When cubic ZrCo4Sn [F-43m] is calculated with LDA (VWN), the total magnetic moment is 3.06 μB/formula unit.

When orthorhombic Rb2Co3S4 [Fmmm] is calculated with PBEsol (remark: another spin order may be lower), the magnetic moment is 3.00 μB/formula unit.